Simulation summary

| Crystal | Space group | Theory | Real part of the dielectric function at 633 nm | Dielectric loss factor ε″ at 633 nm wavelength |
|---|---|---|---|---|
| hexagonal Rh6LaGeSi3 | P-6m2 | r2SCAN | 2.5 | 24 |